Computed values

* C28H28CuN14 (P-1): r2SCAN+rVV10 bulk modulus B 16 GPa
* ScHf2Ni4Ge4 (Immm, #71): r²SCAN bulk modulus B 161 GPa
* Ba2Zn3Ga (Fmmm): r²SCAN bulk modulus B 33 GPa
* Y5Ir2In (I4/mcm, #140): r²SCAN bulk modulus B 66 GPa
* HfMn2Cu2Zn (Imm2, #44): PBEsol bulk modulus B 177 GPa
* Ra3SbO (Pm-3m, #221): r2SCAN+rVV10 bulk modulus B 40 GPa
* Ce3Ga (Pm-3m, #221): r²SCAN bulk modulus B 40 GPa
* Mn2FeCo2IrAl2 (P-4m2, #115): r²SCAN bulk modulus B 162 GPa
* TiMo6Se8 (P-1, #2): r2SCAN+rVV10 bulk modulus B 66 GPa
* Na4Fe5Ge4Si3O24 (P1, #1): r2SCAN+U bulk modulus B 97 GPa
* Tb4Bi3Te (I4/mmm, #139): r2SCAN+rVV10 bulk modulus B 64 GPa
* Mg2Cu2Al3 (C2/m, #12): r²SCAN bulk modulus B 84 GPa
* SrGe2 (P-3m1, #164): r²SCAN bulk modulus B 52 GPa
* Pb3ZrTi2O9 (Cm, #8): r²SCAN bulk modulus B 87 GPa
* Tb4Ga2O9 (P21/c): r²SCAN bulk modulus B 123 GPa
* Zr5Sb3As (P6_3/mcm, #193): r²SCAN bulk modulus B 118 GPa
* WCr8 (I4/mmm, #139): r²SCAN bulk modulus B 124 GPa
* Ti2SiMoC4 (P3m1, #156): PBEsol bulk modulus B 197 GPa
* ZrV2Ga4 (I4/mmm, #139): r²SCAN bulk modulus B 125 GPa
* La4Ni3Ga (Pmm2, #25): r²SCAN bulk modulus B 49 GPa
* CaLa2MoO6 (P2_1/c, #14): r2SCAN+U bulk modulus B 146 GPa
* Sc3RhGaAl2Ge2 (Amm2, #38): r²SCAN bulk modulus B 113 GPa
* Hf3Ni2Ge3 (Cmcm, #63): r²SCAN bulk modulus B 167 GPa
* CaAuAl4 (Cmcm, #63): r²SCAN bulk modulus B 80 GPa
* CdZn3S3Se (Amm2, #38): Stillinger-Weber (force field) bulk modulus B 80 GPa
* RbTa8B2Te8 (Cm): r²SCAN bulk modulus B 21 GPa
* Ag2MnSnS4 (I-4, #82): r²SCAN bulk modulus B 58 GPa
* C8H8N4O2S (Cc, #9): r2SCAN+rVV10 bulk modulus B 11 GPa
* CoMnCr2O6 (R3, #146): r2SCAN+U bulk modulus B 219 GPa
* Cu3SnO5 (C2/c): r2SCAN+U bulk modulus B 107 GPa
* ScMgGaAl (Pmmm): r²SCAN bulk modulus B 75 GPa
* Ag2Hf3OF12 (R-3m, #166): r²SCAN bulk modulus B 85 GPa